DFT results

We ran PBEsol+DMFT on the (110) surface of Ir-Rh-Co-Al compound IrRhCoAl3 in P4mm (t_film = 6.2 Å) and found that its electronic specific-heat coefficient γ is 13.590 mJ/(mol K²).
When the Ag-Pt-Pd compound Ag2PtPd in P4/mmm is calculated with PBEsol+DMFT, the electronic specific-heat coefficient γ is 4.696 mJ/(mol K²).
When HfIrPtNi in Pmmm is calculated with PBEsol+DMFT, the electronic specific-heat coefficient γ is 13.852 mJ/(mol K²).
We ran PBEsol+DMFT on L12 Pt3Co and found that its electronic specific-heat coefficient γ is 80.20 mJ/(mol K²).